Computed values

tetragonal Re4YB4 (P42/n, no. 86) by r2SCAN -> unit cell volume (18 atoms) 230.6 Å³
monoclinic NbTaO5 (Pm, no. 6) by PET-MAD-S 1.6+D3(BJ) (machine-learned potential) -> unit-cell volume 96.06 Å³, number of atoms in the cell 7, volume per atom 13.72 Å³
KLaCrO4 (I4mm) by PBE -> conventional cell volume 185.9 Å³, number of atoms in the cell 14, volume per atom 13.28 Å³
tetragonal Ba5Sb2OS (P4/mmm, no. 123) by AM05 -> cell volume (9 atoms) 323.6 Å³